First-principles data

[r2SCAN] Cu₂Au₄Ge (Cmmm, #65): average Bader volume of Cu = 11.3 Å^3, average Bader volume of Au = 19.8 Å^3, average Bader volume of Ge = 13.7 Å^3
[PET-OMat-S (machine-learned potential)] Mo₂Si₃C₅ (R3m, #160), +2% (0001) biaxial strain: strain energy per atom = 10.52 meV per atom, direction-averaged in-plane stress σip (positive for tension) = 7.232 GPa
[r2SCAN] rippite (KNbSi₂O₇) (remark: signs depend on the cell's orientation): ionic contribution to the Pockels coefficient r33 = -8.17 pm/V, ionic contribution to the Pockels coefficient r51 = -2.41 pm/V, ionic contribution to the Pockels coefficient r13 = -1.18 pm/V
[r2SCAN with HSE06's shift] As₃₀Sb₁₅Ga₅Se₅₀ glass (remark: a learned potential made the glass; this method failed a lab check: Tauc gap, between like materials): theoretical Tauc bandgap Eg = 1.326 eV